When amorphous Zr0.29Ti0.28Sr0.23Si0.2O1.77 is calculated with r2SCAN+rVV10 (remark: a learned potential made the glass), the isochoric specific heat capacity from harmonic phonons at 500 K is 0.641 J/(g K) and the isochoric specific heat capacity from harmonic phonons at 600 K is 0.666 J/(g K).
When the (111) surface of TbAg2In in Fm-3m (ending in Tb over Ag) is calculated with r²SCAN, the work function Φ is 2.73 eV.
We ran r²SCAN on Sn4In2NiSc2 in No. 65 and found that its real part of the relative permittivity at 633 nm is -1.6 and its imaginary part of the dielectric constant at a wavelength of 633 nm is 21.
When RhSrTeO6 in No. 163 is calculated with r2SCAN and HSE06, the frequency of the strongest IR mode is 473 cm-1, the intensity of the strongest IR band is 2946 km/mol, the summed IR intensity ΣI_IR is 5374 km/mol and the highest polar longitudinal optical phonon frequency is 695 cm-1.